Within LDA, RbMg4P2As (space group P4/mmm) (+1.2% uniaxial strain along [100]) is found to have a cell volume per atom of 23.8 Å^3/atom.